When the (0001) face of bismuth titanium tantalum oxide BiTiTaO6 in No. 163 (terminated by a half-occupied layer of Bi over 3 O, from the bulk band edges) is calculated with r2SCAN meta-GGA, the surface electron affinity is 2.78 eV.
When the (111) face of potassium platinum bromide K2PtBr4 in No. 123 (terminated by Br over K2PtBr2, from the bulk band edges) is calculated with HSE06 hybrid DFT, the surface electron affinity is 3.77 eV.
We ran r2SCAN meta-GGA on the (110) face of magnesium mercury zinc sulfide MgHgZn2S4 in No. 121 (terminated by Zn2S2 over MgHgS2, from the bulk band edges) and found that its surface electron affinity is 4.38 eV.
When the (100) surface of NiFeO(PO4) in Pnma (ending in O over FeO2P, from the bulk band edges) is calculated with HSE06 hybrid DFT, the surface electron affinity is 5.68 eV.
When the (11-20) surface of InB3N4 in P3m1 (6.9 Å film) is calculated with r2SCAN meta-GGA, the surface electron affinity is 4.62 eV.
When the (001) face of BaZn(CN2)2 in No. 61 (terminated by N over C, from the bulk band edges) is calculated with HSE06 hybrid DFT, the surface electron affinity is 1.76 eV.
We ran r2SCAN meta-GGA on a 2D form of PbGeI4 in No. 12 (4-layer slab) and found that its surface electron affinity is 3.79 eV.
When the (010) face of yttrium copper oxide Y2Cu2O5 in No. 62 (terminated by Y over 2 O, from the bulk band edges) is calculated with HSE06 hybrid DFT, the surface electron affinity is 2.01 eV.
When the (110) face of ScIn(PO4)2 in No. 119 (terminated by 2 O over ScP, from the bulk band edges) is calculated with r2SCAN meta-GGA, the surface electron affinity is 3.81 eV.
When the (10-14) face of LiHF2 in No. 166 (terminated by F over LiH, from the bulk band edges) is calculated with HSE06 hybrid DFT, the surface electron affinity is 0.40 eV.
When the (10-1) face of Cs(C2HO4)(C2H2O4)·2H2O in No. 2 (terminated by a half-occupied layer of H over O, a half-occupied layer of H and Cs, from the bulk band edges) is calculated with r2SCAN+rVV10, the surface electron affinity is 2.21 eV.
We ran r2SCAN meta-GGA on the (010) face of AgZnPS4 in No. 33 (terminated by ZnS over S, from the bulk band edges) and found that its surface electron affinity is 3.71 eV.